Measured properties

As measured, CoAs3 (skutterudite, Im-3, 32 atoms per cell, 298 K) is found to have a unit cell volume of 552.2 Å³.